Within MACE-MPA-0 (machine-learned potential), hafnium zirconium tantalum oxide (Hf$_2$ZrTaO$_8$) (Pmm2) is found to have a volume of the unit cell of 134.8 Å³ and a number of atoms in the cell of 12.
Within HSE06, BaCaAg$_2$Sn$_2$ intermetallic (C2) is found to have a volume of the unit cell of 333.5 Å³ and a number of atoms in the cell of 12.
FeB-type hafnium monosilicide (Pnma) was studied in PET-MAD-S 1.6 (machine-learned potential), where its volume of the unit cell equals 135.5 Å³, its number of formula units Z equals 4 and its volume per atom equals 16.93 Å³.
Within HSE06, boron nitride (BN) (P6$_3$/mmc) is found to have a volume of the unit cell (4 atoms) of 43.48 Å³ and a volume per atom of 10.87 Å³.
Within PBE, magnesium cadmium zinc oxide (MgCdZn$_2$O$_4$) (Amm2) is found to have a volume of the unit cell (16 atoms) of 224.4 Å³.
SrNi$_2$In intermetallic (R$\bar{3}$m) was studied in r2SCAN, where its volume of the unit cell (hexagonal axes, 12 atoms) equals 260.9 Å³.
Within r2SCAN+U, beta-barium orthotitanate is found to have a volume of the unit cell (28 atoms) of 499.0 Å³.
Within LDA, zinc scandium tin nitride (ZnSc$_2$SnN$_4$) (Pm) is found to have a volume of the unit cell (8 atoms) of 108.3 Å³ and a volume per atom of 13.54 Å³.